1. Li2O(111)/Ba3V2O8(01-15) interface, coincidence cell 2: r2SCAN+rVV10 ideal work of separation 0.592 J m-2, minimum distance across the interface d_min 1.91 angstrom, interfacial dipole -0.724 eV
2. LiF(100)/KDyS2(10-14) interface: r2SCAN+rVV10 ideal work of separation 0.459 J m-2, minimum distance across the interface d_min 2.38 angstrom, interfacial dipole -0.796 eV
3. Mg2Si(111)/BiO2(111) interface: r2SCAN+rVV10 ideal work of separation 3.04 J m-2, minimum distance across the interface d_min 1.69 angstrom, interfacial dipole -2.84 eV
4. Sr2TiO4(001)/cubic CuI(100) interface: r2SCAN+rVV10 ideal work of separation 0.683 J m-2, minimum distance across the interface d_min 1.88 angstrom, interfacial dipole -2.81 eV
5. CoAl2O4(100)/Ca3WO6(001) interface: r2SCAN+rVV10 ideal work of separation 3.12 J m-2, minimum distance across the interface d_min 1.72 angstrom, interfacial dipole 2.36 eV
6. Y5Si3(10-10)/Sn(100) interface, coincidence cell 3: r2SCAN+rVV10 ideal work of separation 2.20 J m-2, minimum distance across the interface d_min 2.79 angstrom, CPD -1.02 eV
7. F-43m GaAs(110) on F-43m BeTe(110): r2SCAN+rVV10 ideal work of separation 1.41 J m-2, minimum distance across the interface d_min 2.22 angstrom, interfacial dipole 0.103 eV
8. CaB2O4(101)/ZnCl2(010) interface: r2SCAN+rVV10 ideal work of separation 0.660 J m-2, minimum distance across the interface d_min 1.97 angstrom, interfacial dipole -1.15 eV
9. Zn2SnO4(100) [spinel (110)]/SiC(110) (F-43m) interface: r2SCAN+rVV10 ideal work of separation 2.83 J m-2, minimum distance across the interface d_min 1.63 angstrom, interfacial dipole 0.642 eV
10. GeSe(100)/Te2SO7(110) interface: r2SCAN+rVV10 ideal work of separation 0.31 J m-2, minimum distance across the interface d_min 2.51 angstrom, interfacial dipole -0.52 eV
11. MgO(100)/BaO2H2(001) interface: r2SCAN+rVV10 ideal work of separation 0.67 J m-2, minimum distance across the interface d_min 2.03 angstrom, interfacial dipole 1.09 eV
12. F-43m ThNiSn(110) on Pnma Sb2S3(100): r2SCAN+rVV10 ideal work of separation 1.81 J m-2, minimum distance across the interface d_min 2.26 angstrom, interfacial dipole -0.92 eV
13. Hf3Si2(111)/RuP2(001) interface: r2SCAN+rVV10 (remark: this method failed a lab check: work of separation) ideal work of separation 4.11 J m-2
14. Sn(100)/Ni2B(101) interface, coincidence cell 2: r2SCAN+rVV10 ideal work of separation 2.63 J m-2, minimum distance across the interface d_min 2.40 angstrom, CPD -0.824 eV
15. P63/mmc La(0001) on P-4m2 AlGaAs2(100) [zincblende (110)]: r2SCAN+rVV10 (remark: this method failed a lab check: work of separation) ideal work of separation 2.05 J m-2
16. LaPd3(111)/hexagonal Si3N4(10-10) interface: r2SCAN+rVV10 (remark: this method failed a lab check: work of separation) ideal work of separation 2.35 J m-2
17. WC(10-10)/TaC(100) interface: r2SCAN+rVV10 ideal work of separation 2.45 J m-2, minimum distance across the interface d_min 1.57 angstrom, CPD 1.86 eV
18. KAuO2(011)/ZnTe(110) interface, coincidence cell 2: r2SCAN+rVV10 ideal work of separation 0.321 J m-2, minimum distance across the interface d_min 2.10 angstrom, interfacial dipole -0.590 eV
19. Ba2ZrO4(110)/Nb2O5(100) interface: r2SCAN+rVV10 ideal work of separation 1.67 J m-2, minimum distance across the interface d_min 1.92 angstrom, interfacial dipole -2.14 eV
20. interface between Ni(111) and δ-MoN-structured MoN(10−10): r2SCAN+rVV10 ideal work of separation 3.01 J m-2, work of adhesion W_ad (at most 2γ_metal) 3.01 J m-2, equilibrium wetting angle θ_eq 77.5 °, metal–substrate distance 1.61 angstrom
21. I41/amd TbPO4(100) on R-3m NiCl2(0001): r2SCAN+rVV10 ideal work of separation 0.298 J m-2, minimum distance across the interface d_min 3.09 angstrom, interfacial dipole 0.200 eV
22. interface between Tl(0001) and TaN-terminated TaN(10−11) (tungsten carbide type): r2SCAN+rVV10 ideal work of separation 1.42 J m-2, work of adhesion W_ad (at most 2γ_metal) 0.94 J m-2, equilibrium wetting angle θ_eq 0 °, metal–substrate distance 2.56 angstrom
23. Ti(0001)/CaI2(0001) interface, coincidence cell 2: r2SCAN+rVV10 (remark: this method failed a lab check: work of separation) ideal work of separation 0.530 J m-2
24. PdSi(011)/BeSiN2(100) interface: r2SCAN+rVV10 (remark: this method failed a lab check: work of separation) ideal work of separation 2.18 J m-2